Computed values

The 119Sn Mössbauer spectrum of Sr3Ru4Sn4 (I-43m, cubic) was studied in DFT (r2SCAN), where its isomer shift (IS) at the Sn site relative to CaSnO3 or SnO2 equals 1.80 mm/s, its electric quadrupole splitting at the tin nucleus equals 1.36 mm/s, its electric field gradient (EFG) Vzz at tin nuclei equals -16.5 ×10²¹ V/m² and its asymmetry parameter of the electric field gradient at Sn equals 0.00.

Within r2SCAN shifted to the HSE06 gap, Ba3Y2H2O5 (Imm2, orthorhombic) is found to have an index of refraction along a at a wavelength of 589 nm of 1.96, a refractive index along the b axis at 589 nm of 1.94 and a refractive index along the c axis at 589 nm of 1.94.